Task: estimate the DFT (r2SCAN) result for Mg5Ag2In4 (space group Pbam).
Answer: energy above hull (E_hull) 6 meV per atom, cohesive energy of the solid 2.32 eV/atom, DOS at E_F 0.34 per eV per atom, bare electronic specific heat coefficient γ 8.8 mJ/(mol K²) and density 5.66 g/cm³

Q: What does DFT (r2SCAN) give for Hf5TiIn2 (space group I4/mmm)?
A: The energy above hull (E_hull) is 45 meV per atom, the cohesive energy of the solid is 5.30 eV/atom, the DOS at E_F is 0.81 per eV per atom, the bare electronic specific heat coefficient γ is 15.28 mJ/(mol K²), the density is 11.32 g/cm³ and the formation energy with SOC is -0.144 eV/atom.

Q: What does DFT (r2SCAN) give for Sc2TaRu5B2 (space group P4/mbm)?
A: The energy above hull (E_hull) is 7 meV per atom, the cohesive energy of the solid is 6.63 eV/atom, the DOS at E_F is 0.59 per eV per atom, the bare electronic specific heat coefficient γ is 13.8 mJ/(mol K²), the density is 9.76 g/cm³ and the formation energy with SOC is -0.642 eV/atom.

Task: estimate the DFT (r2SCAN) result for V4CoRh4 (space group I4/mmm).
Answer: energy above hull (E_hull) 104 meV per atom, cohesive energy of the solid 5.31 eV/atom, DOS at E_F 0.89 per eV per atom, bare electronic specific heat coefficient γ 18.81 mJ/(mol K²) and density 9.42 g/cm³

Task: estimate the r2SCAN+rVV10 result for Ba8Ag3Au (space group R-3m).
Answer: energy above hull (E_hull) 58 meV per atom, cohesive energy of the solid 2.79 eV/atom, DOS at E_F 0.73 per eV per atom, bare electronic specific heat coefficient γ 20.5 mJ/(mol K²), density 4.53 g/cm³ and formation energy with SOC -0.196 eV/atom

Q: What does DFT (r2SCAN) give for Sc2MnZn (space group P4/mmm)?
A: The energy above hull (E_hull) is 41 meV per atom, the cohesive energy of the solid is 3.41 eV/atom, the DOS at E_F is 0.91 per eV per atom, the bare electronic specific heat coefficient γ is 8.56 mJ/(mol K²) and the density is 4.60 g/cm³.

Task: estimate the DFT (r2SCAN) result for NpAgSb2 (space group P4/nmm).
Answer: energy above hull (E_hull) 0.0 meV per atom, cohesive energy of the solid 3.70 eV/atom, DOS at E_F 0.17 per eV per atom, bare electronic specific heat coefficient γ 1.60 mJ/(mol K²), density 9.64 g/cm³ and formation energy with SOC -0.577 eV/atom

Task: estimate the DFT (r2SCAN) result for Na11Zn2O8 (space group Pmm2).
Answer: energy above hull (E_hull) 61 meV per atom, cohesive energy of the solid 3.17 eV/atom, DOS at E_F 0.34 per eV per atom, bare electronic specific heat coefficient γ 16.6 mJ/(mol K²) and density 2.94 g/cm³

Task: estimate the DFT (r2SCAN) result for V4Mo2C3As3 (space group C2/c).
Answer: energy above hull (E_hull) 73 meV per atom, cohesive energy of the solid 5.57 eV/atom, DOS at E_F 0.54 per eV per atom, bare electronic specific heat coefficient γ 15.2 mJ/(mol K²) and density 7.38 g/cm³

Task: estimate the DFT (r2SCAN) result for Ca3Pt3In (space group Cmcm).
Answer: energy above hull (E_hull) 29 meV per atom, cohesive energy of the solid 4.62 eV/atom, DOS at E_F 0.36 per eV per atom, bare electronic specific heat coefficient γ 5.95 mJ/(mol K²), density 8.48 g/cm³ and formation energy with SOC -0.922 eV/atom

Task: estimate the DFT (r2SCAN) result for Ca3ZnSc3S8 (space group R-3m).
Answer: energy above hull (E_hull) 95 meV per atom, cohesive energy of the solid 4.95 eV/atom, DOS at E_F 0.23 per eV per atom, bare electronic specific heat coefficient γ 8.2 mJ/(mol K²) and density 3.05 g/cm³

Task: estimate the DFT (r2SCAN) result for Mg4Ag3Zn2 (space group C2/m).
Answer: energy above hull (E_hull) 77 meV per atom, cohesive energy of the solid 2.16 eV/atom, DOS at E_F 0.26 per eV per atom, bare electronic specific heat coefficient γ 5.49 mJ/(mol K²) and density 5.78 g/cm³